Calculations on DyFeB₄ (P4/mmm, no. 123) with r2SCAN+DMFT at 600 K with a fixed double counting, paramagnetic, from the conductivity under 0.5 eV yield a DMFT plasma frequency from the optical conductivity below 0.5 eV of 3.26 eV.

Calculations on LiNi3O4 (Pm-3m) (double counting: following, bands: r2scan, kelvin: 600, wavelength: 5000) with r2SCAN+DMFT at 600 K with no U on the anions, paramagnetic, from the conductivity under 0.5 eV yield a DMFT plasma frequency from the optical conductivity below 0.5 eV of 2.69 eV.